Simulation summary

Ba2HgMoO6 (Fm-3m, #225) / DFT (PBEsol) / Hill shear modulus 33.20 GPa / aggregate Young's modulus Y (VRH) 91.62 GPa / elastic stiffness c11 177.5 GPa / elastic stiffness c12 102.0 GPa / elastic stiffness c44 30.47 GPa
TaNb12Sb3 (Pmmm) / r2SCAN meta-GGA / ħω_p (intraband, unscreened) 1.95 eV / unscreened plasma energy (minimum over polarisation directions) 1.85 eV / lowest-energy plasmon 20.36 eV / −Re(ε)/Im(ε) at a wavelength of 633 nm 0.02 / solar absorptance of an opaque sample 37 % / luminous transmittance of a 10 nm thick film 17 %
Cu2CdSiTe2S2 (C2, #5) / r2SCAN meta-GGA / energy above the ground-state hull 58 meV atom⁻¹ / atomization energy per atom 3.40 eV per atom / crystal density 5.25 g cm⁻³ / formation energy per atom including spin-orbit coupling -0.393 eV per atom
WNi3Mg2 (P4/mmm) / HSE06 hybrid DFT / lowest q = 0 optical phonon frequency ν_opt (minus sign if imaginary) 93.07 cm^-1